crystal  symmetry  method  result
La$_{4}$Cu$_{2}$Ag$_{5}$  No. 10  r2SCAN  C$_{abs}$/V of a small sphere in water (400–700 nm) 27 μm²/μm³; C$_{abs}$/V of a small sphere in water (700–1350 nm) 5.8 μm²/μm³
MnCu$_{3}$AlB  No. 39  r2SCAN  E$_{form}$ 0.12 eV/atom